Simulation summary

crystal; space group; theory; mean atomic volume [Å³/atom]
orthorhombic MoCrB2; Amm2; HSE06; 9
Hf4ZrRh; P4/mmm; r2SCAN+SOC; 21
NaBaLaWO6; F-43m; MACE-MPA-0 (machine-learned potential); 16
CaYCu2Ga4; Amm2; r2SCAN; 18